{"formula": "Sr2ZnNBi", "sg": "P21/m", "xc": "PBEsol", "unit-cell volume (Z = 2) [Å³]": 251.2}
{"formula": "Cd2SnS4", "sg": "I-4", "xc": "HSE06+D3", "unit-cell volume [Å³]": 341.3, "number of formula units Z": 2, "volume per atom [Å³]": 24.38}
{"formula": "hexagonal LaH3O3", "xc": "r2SCAN", "unit-cell volume (Z = 2) [Å³]": 142.8}
{"formula": "RbAcS2", "sg": "P63/mmc", "xc": "r2SCAN+D4", "unit-cell volume (8 atoms) [Å³]": 262.2}
{"formula": "MgTi3V2Si2O16", "sg": "P21/c", "xc": "r2SCAN", "unit-cell volume (Z = 2) [Å³]": 553.0}
{"formula": "Cd5Se2Te3", "sg": "R-3m", "xc": "LDA", "unit-cell volume (hexagonal axes) [Å³]": 732.4, "number of formula units Z": 3}
{"formula": "ZrMn4Ni15", "sg": "P4/mmm", "xc": "r2SCAN", "unit-cell volume (Z = 1) [Å³]": 230.6, "volume per atom [Å³]": 11.53}
{"formula": "La3B2N4", "sg": "Immm", "xc": "r2SCAN", "unit-cell volume [Å³]": 256.5, "number of formula units Z": 2}
{"formula": "Cs2ZrPAs", "sg": "Immm", "xc": "SevenNet-l3i5 (machine-learned potential)", "remark": "doubtful: it relaxed to a cell whose proportions differ from the given one's by over 8%", "unit-cell volume (10 atoms) [Å³]": 443.4}
{"formula": "HfZrWSe6", "sg": "P312", "xc": "r2SCAN+rVV10", "unit-cell volume (Z = 1) [Å³]": 211.1, "volume per atom [Å³]": 23.46}
{"formula": "Sr2Sn", "sg": "Fm-3m", "xc": "PET-OMAD-S (machine-learned potential)", "unit-cell volume [Å³]": 494.9, "number of atoms in the cell": 12, "volume per atom [Å³]": 41.24}
{"formula": "Mg2Sc6C", "sg": "Fm-3m", "xc": "PBEsol", "unit-cell volume [Å³]": 765.3, "number of formula units Z": 4, "volume per atom [Å³]": 21.26}
{"formula": "Ag2CdSiTe4", "sg": "I-4", "xc": "r2SCAN", "unit-cell volume [Å³]": 505.9, "number of formula units Z": 2, "volume per atom [Å³]": 31.62}
{"formula": "ScC2", "sg": "P6/mmm", "xc": "WC", "unit-cell volume [Å³]": 24.60, "number of formula units Z": 1, "volume per atom [Å³]": 8.198}
{"formula": "NbW", "sg": "Cmmm", "xc": "r2SCAN", "unit-cell volume [Å³]": 67.05, "number of formula units Z": 2}
{"formula": "TaSe2 (tantalum diselenide)", "sg": "P63/mmc", "xc": "PBE+D3(BJ)", "unit-cell volume (6 atoms) [Å³]": 128.9}
{"formula": "GaAlN2", "sg": "P3m1", "xc": "PBEsol", "unit-cell volume [Å³]": 131.0, "number of atoms in the cell": 12}
{"formula": "Na2CuSb", "sg": "Cmcm", "xc": "r2SCAN+rVV10", "unit-cell volume (Z = 4) [Å³]": 382.9}
{"formula": "MgCdSSe", "sg": "Pmc21", "xc": "r2SCAN", "unit-cell volume [Å³]": 205.7, "number of formula units Z": 2, "volume per atom [Å³]": 25.71}
{"formula": "ScInN2", "sg": "R3m", "xc": "PET-MAD-S 1.6+D3(BJ) (machine-learned potential)", "unit-cell volume (hexagonal axes) [Å³]": 179.2, "number of atoms in the cell": 12}
{"formula": "Zr2Sn", "sg": "I4/mcm", "xc": "PBEsol", "unit-cell volume (Z = 4) [Å³]": 266.3}
{"formula": "CuFeF5", "sg": "P-1", "xc": "r2SCAN", "unit-cell volume [Å³]": 165.2, "number of atoms in the cell": 14}
{"formula": "Ti3Rh2Ag", "sg": "P4/mmm", "xc": "TM", "remark": "doubtful", "unit-cell volume (6 atoms) [Å³]": 92.74}
{"formula": "In2Al2PSb3", "sg": "P3m1", "xc": "r2SCAN", "unit-cell volume [Å³]": 238.5, "number of formula units Z": 1}